Crystal & Method & Remark & Result \\
\hline
a-Ge$_{20}$Sb$_{22}$Se$_{31}$Te$_{27}$ & r2SCAN+rVV10 & a learned potential made the glass & phonon heat capacity C$_{v}$(100 K) in the harmonic approximation 0.193 J g⁻¹ K⁻¹; phonon heat capacity C$_{v}$(150 K) in the harmonic approximation 0.219 J g⁻¹ K⁻¹; phonon heat capacity C$_{v}$(200 K) in the harmonic approximation 0.231 J g⁻¹ K⁻¹; phonon heat capacity C$_{v}$(250 K) in the harmonic approximation 0.237 J g⁻¹ K⁻¹; phonon heat capacity C$_{v}$(300 K) in the harmonic approximation 0.240 J g⁻¹ K⁻¹; phonon heat capacity C$_{v}$(400 K) in the harmonic approximation 0.244 J g⁻¹ K⁻¹ \\
amorphous Hf49Si26La25 oxide & r2SCAN+rVV10 & a learned potential made the glass & phonon heat capacity C$_{v}$(500 K) in the harmonic approximation 0.392 J g⁻¹ K⁻¹; phonon heat capacity C$_{v}$(600 K) in the harmonic approximation 0.407 J g⁻¹ K⁻¹ \\
amorphous Hf60Al16Zr16Ta8 oxide & r2SCAN+rVV10 & a learned potential made the glass & phonon heat capacity C$_{v}$(100 K) in the harmonic approximation 0.127 J g⁻¹ K⁻¹; phonon heat capacity C$_{v}$(150 K) in the harmonic approximation 0.194 J g⁻¹ K⁻¹; phonon heat capacity C$_{v}$(200 K) in the harmonic approximation 0.247 J g⁻¹ K⁻¹; phonon heat capacity C$_{v}$(250 K) in the harmonic approximation 0.288 J g⁻¹ K⁻¹; phonon heat capacity C$_{v}$(300 K) in the harmonic approximation 0.318 J g⁻¹ K⁻¹; phonon heat capacity C$_{v}$(400 K) in the harmonic approximation 0.357 J g⁻¹ K⁻¹ \\
a-SiO$_{x}$N$_{y}$ (O:N = 13:87) & r2SCAN+rVV10 & a learned potential made the glass & phonon heat capacity C$_{v}$(500 K) in the harmonic approximation 0.955 J g⁻¹ K⁻¹; phonon heat capacity C$_{v}$(600 K) in the harmonic approximation 1.03 J g⁻¹ K⁻¹ \\
a-Hf$_{0.47}$Zr$_{0.28}$Ta$_{0.13}$Al$_{0.12}$O$_{2.005}$ & r2SCAN+rVV10 & a learned potential made the glass & phonon heat capacity C$_{v}$(500 K) in the harmonic approximation 0.394 J g⁻¹ K⁻¹; phonon heat capacity C$_{v}$(600 K) in the harmonic approximation 0.408 J g⁻¹ K⁻¹ \\
a-Ge$_{28}$Se$_{21}$Sn$_{6}$Te$_{45}$ & r2SCAN+rVV10 & a learned potential made the glass & phonon heat capacity C$_{v}$(100 K) in the harmonic approximation 0.189 J g⁻¹ K⁻¹; phonon heat capacity C$_{v}$(150 K) in the harmonic approximation 0.215 J g⁻¹ K⁻¹; phonon heat capacity C$_{v}$(200 K) in the harmonic approximation 0.227 J g⁻¹ K⁻¹; phonon heat capacity C$_{v}$(250 K) in the harmonic approximation 0.234 J g⁻¹ K⁻¹; phonon heat capacity C$_{v}$(300 K) in the harmonic approximation 0.237 J g⁻¹ K⁻¹; phonon heat capacity C$_{v}$(400 K) in the harmonic approximation 0.241 J g⁻¹ K⁻¹ \\
amorphous Ge27Se56Te17 & r2SCAN+rVV10 & a learned potential made the glass & phonon heat capacity C$_{v}$(500 K) in the harmonic approximation 0.286 J g⁻¹ K⁻¹; phonon heat capacity C$_{v}$(600 K) in the harmonic approximation 0.288 J g⁻¹ K⁻¹ \\
a-SiZrAlMgO$_{x}$N$_{y}$ (Si:Zr:Al:Mg = 67:17:9:7, O:N = 72:28) & r2SCAN+rVV10 & a learned potential made the glass & phonon heat capacity C$_{v}$(100 K) in the harmonic approximation 0.210 J g⁻¹ K⁻¹; phonon heat capacity C$_{v}$(150 K) in the harmonic approximation 0.347 J g⁻¹ K⁻¹; phonon heat capacity C$_{v}$(200 K) in the harmonic approximation 0.465 J g⁻¹ K⁻¹; phonon heat capacity C$_{v}$(250 K) in the harmonic approximation 0.562 J g⁻¹ K⁻¹; phonon heat capacity C$_{v}$(300 K) in the harmonic approximation 0.642 J g⁻¹ K⁻¹; phonon heat capacity C$_{v}$(400 K) in the harmonic approximation 0.759 J g⁻¹ K⁻¹ \\
a-Al$_{0.65}$Zr$_{0.24}$Si$_{0.11}$O$_{1.675}$ & r2SCAN+rVV10 & a learned potential made the glass & phonon heat capacity C$_{v}$(100 K) in the harmonic approximation 0.208 J g⁻¹ K⁻¹; phonon heat capacity C$_{v}$(150 K) in the harmonic approximation 0.348 J g⁻¹ K⁻¹; phonon heat capacity C$_{v}$(200 K) in the harmonic approximation 0.468 J g⁻¹ K⁻¹; phonon heat capacity C$_{v}$(250 K) in the harmonic approximation 0.564 J g⁻¹ K⁻¹; phonon heat capacity C$_{v}$(300 K) in the harmonic approximation 0.640 J g⁻¹ K⁻¹; phonon heat capacity C$_{v}$(400 K) in the harmonic approximation 0.744 J g⁻¹ K⁻¹ \\
amorphous Si77Zr15B8 oxynitride with 55% N & r2SCAN+rVV10 & a learned potential made the glass & phonon heat capacity C$_{v}$(100 K) in the harmonic approximation 0.189 J g⁻¹ K⁻¹; phonon heat capacity C$_{v}$(150 K) in the harmonic approximation 0.321 J g⁻¹ K⁻¹; phonon heat capacity C$_{v}$(200 K) in the harmonic approximation 0.438 J g⁻¹ K⁻¹; phonon heat capacity C$_{v}$(250 K) in the harmonic approximation 0.540 J g⁻¹ K⁻¹; phonon heat capacity C$_{v}$(300 K) in the harmonic approximation 0.625 J g⁻¹ K⁻¹; phonon heat capacity C$_{v}$(400 K) in the harmonic approximation 0.752 J g⁻¹ K⁻¹ \\
a-Zn$_{0.67}$W$_{0.2}$Ge$_{0.13}$O$_{1.53}$ & r2SCAN+rVV10 & a learned potential made the glass & phonon heat capacity C$_{v}$(500 K) in the harmonic approximation 0.491 J g⁻¹ K⁻¹; phonon heat capacity C$_{v}$(600 K) in the harmonic approximation 0.507 J g⁻¹ K⁻¹ \\
a-As$_{38}$Se$_{37}$Te$_{25}$ & r2SCAN+rVV10 & a learned potential made the glass & phonon heat capacity C$_{v}$(100 K) in the harmonic approximation 0.205 J g⁻¹ K⁻¹; phonon heat capacity C$_{v}$(150 K) in the harmonic approximation 0.239 J g⁻¹ K⁻¹; phonon heat capacity C$_{v}$(200 K) in the harmonic approximation 0.254 J g⁻¹ K⁻¹; phonon heat capacity C$_{v}$(250 K) in the harmonic approximation 0.262 J g⁻¹ K⁻¹; phonon heat capacity C$_{v}$(300 K) in the harmonic approximation 0.267 J g⁻¹ K⁻¹; phonon heat capacity C$_{v}$(400 K) in the harmonic approximation 0.272 J g⁻¹ K⁻¹ \\